Simulation summary

According to r²SCAN with HSE06 band edges, Ca/AlGaSb2(001) (remark: this method failed a lab check: a barrier's change between two contacts on one III–V crystal; this method failed a lab check: a barrier's change between two nitrides or other such compounds on Si or Ge) has a ΦBn of 0.07 eV and a ΦBp of 0.78 eV.
At the r²SCAN with HSE06 band edges level, TiAl/InAs(100) (remark: this method failed a lab check: a barrier's change between two contacts on one III–V crystal; this method failed a lab check: a barrier's change between two nitrides or other such compounds on Si or Ge) shows a ΦBn of -0.52 eV and a ΦBp of 0.77 eV.
At the r²SCAN+rVV10 with HSE06 band edges level, a film of Au(100) [Fm-3m] on CuNbO3(110) [C2/m] (remark: this method failed a lab check: a barrier's change between two metals on one substrate) shows a ΦBn of 0.626 eV and a ΦBp of 1.62 eV.
At the r²SCAN+rVV10 with HSE06 band edges level, a film of C(0001) [P63/mmc] on SrCl2(111) [Fm-3m] (remark: this method failed a lab check: a barrier's change between two metals on one substrate) shows a ΦBn of 2.95 eV and a ΦBp of 3.70 eV.
At the r²SCAN+rVV10 with HSE06 band edges level, a film of Hf2Ge(112) [I4/mcm] on LaGaO3(110) [Pnma] (remark: this method failed a lab check: a barrier's change between two metals on one substrate) shows a ΦBn of 1.19 eV and a ΦBp of 4.32 eV.
According to r²SCAN+rVV10 with HSE06 band edges, Rh(111) on K-ended KMgF3(001) (cubic perovskite structure) has a ΦBn of 5.53 eV.
At the r²SCAN+rVV10 with HSE06 band edges level, a film of TaRu(101) [P4/mmm] on K2PtS2(011) [Immm] (remark: this method failed a lab check: a barrier's change between two metals on one substrate) shows a ΦBn of 0.47 eV and a ΦBp of 1.93 eV.
At the r²SCAN+rVV10 with HSE06 band edges level, Pm-3m NiAl(111) on Pnma Sr2Si(100) (remark: this method failed a lab check: a barrier's change between two metals on one substrate) shows a ΦBn of 0.32 eV and a ΦBp of 0.47 eV.
At the r²SCAN+rVV10 with HSE06 band edges level, Fd-3m YPt2(110) on P3121 Te(10-10) (remark: this method failed a lab check: a barrier's change between two metals on one substrate) shows a ΦBn of 0.57 eV and a ΦBp of -0.16 eV.
According to r²SCAN with HSE06 band edges, VSi2/AlP(110) (remark: this method failed a lab check: a barrier's change between two contacts on one III–V crystal; this method failed a lab check: a barrier's change between two nitrides or other such compounds on Si or Ge) has a ΦBn of 0.90 eV and a ΦBp of 1.36 eV.
According to r²SCAN with HSE06 band edges, LaOs2 on 3C-SiC(110) (remark: this method failed its lab check) has a ΦBn of 0.42 eV and a ΦBp of 1.80 eV.
At the r²SCAN+rVV10 with HSE06 band edges level, a film of Ag2F(10-10) [P-3m1] on ZrSiO4(110) [I41/amd] (remark: this method failed a lab check: a barrier's change between two metals on one substrate) shows a ΦBn of 3.10 eV and a ΦBp of 3.39 eV.
According to r²SCAN with HSE06 band edges, Mo on AlSb(001) (remark: this method failed a lab check: a barrier's change between two contacts on one III–V crystal; this method failed a lab check: a barrier's change between two nitrides or other such compounds on Si or Ge) has a ΦBn of 1.04 eV and a ΦBp of 0.53 eV.
At the r²SCAN+rVV10 with HSE06 band edges level, a film of LaCd(100) [Pm-3m] on Sb2Se3(100) [Pnma] (remark: this method failed a lab check: a barrier's change between two metals on one substrate) shows a ΦBn of 0.86 eV and a ΦBp of 0.48 eV.
According to r²SCAN with hybrid band edges, the amorphous Ti0.8Ga0.2O1.9/GaN insulator-semiconductor interface (remark: a learned potential made the glass; this method failed a lab check: barrier for electrons) has a conduction band offset of Ti0.8Ga0.2O1.9 with respect to GaN of 0.649 eV.
At the r²SCAN+rVV10 with HSE06 band edges level, a film of Ta2N(10-10) [P-31m] on Bi4Si3O12(100) [I-43d] (remark: this method failed a lab check: a barrier's change between two metals on one substrate) shows a ΦBn of 2.08 eV and a ΦBp of 2.76 eV.
According to r²SCAN with HSE06 band edges, ZrPt3/β-Ga2O3(001) (remark: this method failed its lab check) has a ΦBn of 0.38 eV and a ΦBp of 3.81 eV.
According to r²SCAN with hybrid band edges, the amorphous Sc0.9Al0.1O1.5/4H-SiC insulator-semiconductor interface (remark: a learned potential made the glass; this method failed a lab check: barrier for electrons) has a conduction band offset of Sc0.9Al0.1O1.5 with respect to 4H-SiC of 0.551 eV.
According to r²SCAN with HSE06 band edges, NbSi2/AlGaN2(10-10) (remark: this method failed its lab check) has a ΦBn of 1.42 eV and a ΦBp of 2.77 eV.
According to r²SCAN+rVV10 with HSE06 band edges, a film of NbN(100) [Fm-3m] on Ge(100) [Fd-3m] (remark: this method failed a lab check: a barrier's change between two metals on one substrate) has a ΦBn of 0.899 eV and a ΦBp of -0.228 eV.
According to r²SCAN+rVV10 with HSE06 band edges, a film of Ti3Se4(10-10) [P63/m] on ScAl3N4(010) [Cm] [wurtzite (11-20)] (remark: this method failed a lab check: a barrier's change between two metals on one substrate) has a ΦBn of 1.92 eV and a ΦBp of 3.12 eV.
At the r²SCAN+rVV10 with HSE06 band edges level, Imma BaAg2(112) on Pm-3m Sr3BiN(110), fit 2 (remark: this method failed a lab check: a barrier's change between two metals on one substrate) shows a ΦBn of 0.273 eV.
At the r²SCAN+rVV10 with HSE06 band edges level, ML WSSe (Se side down) contacted by Al(100) (remark: this method failed a lab check: a barrier's change between two contacts, against spectra) shows a ΦBn of 1.05 eV and a ΦBp of 0.883 eV.
At the r²SCAN with HSE06 band edges level, La2Sn5/In2AsP(001) (remark: this method failed its lab check) shows a ΦBn of -0.51 eV and a ΦBp of 1.26 eV.